At the SevenNet-l3i5 (machine-learned potential) level, tetragonal Ag4LiH5 [I4/m] shows a cell volume (Z = 2) of 215.4 Å³.